DFT results

Task: estimate the PBEsol+DMFT result for LaNiZnAl (R3m).
Answer: electronic specific-heat coefficient γ 10.360 mJ/(mol K²)

Q: What does PBEsol+DMFT give for TaTi2CN2 (Cm)?
A: The electronic specific-heat coefficient γ is 16.224 mJ/(mol K²).